Calculated properties

* TiTcGa (I4mm): r²SCAN volume 15 A^3/atom
* Cu2GeO4 (C2/m): r²SCAN+U largest altermagnetic splitting between spin-up and spin-down bands 0.60 eV, average altermagnetic spin splitting 0.094 eV, energy of the lowest non-altermagnetic order relative to the lowest altermagnetic order 0.0 meV per magnetic atom
* V2W2Os (#139): GGA-PBEsol total magnetic moment per atom 0.0 μB per atom
* LiBa2AlS4 (#11), holes: HSE06+SOC S at carrier concentration 1e+18 cm⁻³ and T = 600 K 647 μV K⁻¹, S at carrier concentration 1e+19 cm⁻³ and T = 600 K 449 μV K⁻¹, S at carrier concentration 1e+20 cm⁻³ and T = 600 K 256 μV K⁻¹, S at carrier concentration 1e+21 cm⁻³ and T = 600 K 90 μV K⁻¹